[r²SCAN] Sc2ZnSi (space group P21/m): magnetization = 0.069 T, DOS spin polarization at E_F = 21 %
[r2SCAN+SOC] TaO(AsO4) (space group P4/n), electrons: maximum power factor divided by relaxation time at 300 K = 5.4 ×10¹⁰ W/(m K² s), maximum power factor divided by relaxation time at 600 K = 15 ×10¹⁰ W/(m K² s), maximum power factor divided by relaxation time at 900 K = 30 ×10¹⁰ W/(m K² s)
[r²SCAN] YAgMgF6 (space group P42nm): average volume per atom = 14.6 Å^3/atom
[r2SCAN+rVV10] Mn2GeSe4 (space group I-42m): formation energy per atom = -0.64 eV per atom
[r2SCAN+SOC] double perovskite Ba2MnWO6 (space group Fm-3m): Mn orbital moment for magnetization along [1 1 −1] = 0.009 Bohr magnetons, Mn orbital moment for magnetization along [1 −1 0] = 0.009 Bohr magnetons
[r2SCAN+U] SrZnNpO5 (space group C2/c): energy above the convex hull = 56 meV/atom, mass density = 6.39 g cm⁻³
[r²SCAN] La2PdSn2 (space group C2/m): average volume per atom = 28.6 Å^3/atom
[r2SCAN+U] Ba6Mo3O14 (space group P3): energy above the convex hull = 94 meV/atom, mass density = 5.28 g cm⁻³